| Compound | Functional | Result |
|---|---|---|
| CuAlS$_2$(101) grown on AlN(10$\bar{1}$0) | r²SCAN+rVV10 | W$_{sep}$ 1.59 J m⁻²; smallest cross-interface atomic separation 1.87 Å; interfacial dipole shift 0.807 eV |
| TiSi$_2$(010) [Cmcm] grown on CuAl(11$\bar{2}$) | r²SCAN+rVV10 | W$_{sep}$ 2.81 J m⁻²; smallest cross-interface atomic separation 2.27 Å; Φ(TiSi$_2$) − Φ(CuAl) -0.19 eV |